Computed values

Crystal  Space group  observed  Functional  Result
TlUOBr4  C2/m  -  r²SCAN+rVV10 shifted to the HSE06 gap  static refractive index n(0) 2.08; electronic part of the relative permittivity (ε$_{el}$) 4.31; index of refraction at 589 nm 2.16; birefringence in the long-wavelength limit 0.145; double refraction for 589 nm light 0.186; ν$_{d}$ 16
Sr2MnSnCl8  P2/m  -  r²SCAN+U+rVV10 shifted to the HSE06 gap  static refractive index n(0) 1.82; electronic part of the relative permittivity (ε$_{el}$) 3.31; index of refraction at 589 nm 1.86; birefringence in the long-wavelength limit 0.077; double refraction for 589 nm light 0.085; ν$_{d}$ 24
rhombohedral KTl₂UBr₆  R3, #146  -  r²SCAN+U shifted to the HSE06 gap  static refractive index n(0) 1.85; electronic part of the relative permittivity (ε$_{el}$) 3.42; index of refraction at 589 nm 1.91; birefringence in the long-wavelength limit 0.022; double refraction for 589 nm light 0.024; ν$_{d}$ 16
Ba2BiRuO6  P63/mmc  -  r²SCAN shifted to the HSE06 gap  static refractive index n(0) 2.53; electronic part of the relative permittivity (ε$_{el}$) 6.43; index of refraction at 589 nm 2.89; birefringence in the long-wavelength limit 0.115; double refraction for 589 nm light 0.359; direct absorption edge (α = 1 μm⁻¹) 1.11 eV
C$_{9}$H$_{12}$O$_{5}$  P2$_{1}$  -  r²SCAN+rVV10 shifted to the HSE06 gap  static refractive index n(0) 1.58; electronic part of the relative permittivity (ε$_{el}$) 2.50; index of refraction at 589 nm 1.59; birefringence in the long-wavelength limit 0.050; double refraction for 589 nm light 0.052; ν$_{d}$ 69
Cs$_{5}$CuO$_{2}$Se  P4/mmm  -  r²SCAN+rVV10 shifted to the HSE06 gap  static refractive index n(0) 1.85; electronic part of the relative permittivity (ε$_{el}$) 3.42; index of refraction at 589 nm 1.93; birefringence in the long-wavelength limit 0.019; double refraction for 589 nm light 0.035; direct absorption edge (α = 1 μm⁻¹) 2.66 eV
Ca2AlOsO6  P21/c  -  r²SCAN shifted to the HSE06 gap  static refractive index n(0) 2.21; electronic part of the relative permittivity (ε$_{el}$) 4.89; index of refraction at 589 nm 2.38; birefringence in the long-wavelength limit 0.053; double refraction for 589 nm light 0.122; direct absorption edge (α = 1 μm⁻¹) 2.62 eV
PbZrO3  Cm  PbZrO3 (Pbam): refractive index 2.16 (at 589 nm, least principal value), electronic permittivity 4.8  r²SCAN shifted to the HSE06 gap  static refractive index n(0) 2.30; electronic part of the relative permittivity (ε$_{el}$) 5.29; index of refraction at 589 nm 2.38; birefringence in the long-wavelength limit 0.034; double refraction for 589 nm light 0.039; ν$_{d}$ 22